| crystal | space group | case | theory | longest C bond length in the first coordination shell [angstrom] | relative change in volume ΔV/V0 [%] |
|---|---|---|---|---|---|
| Si5Ge6C | Pm, no. 6 | at 1.5 GPa | r2SCAN meta-GGA | 2.217 | -1.603 |
| C8H6N2S6 | P21/c, no. 14 | at 1 GPa | HSE06+D3 | 1.450 | -8.307 |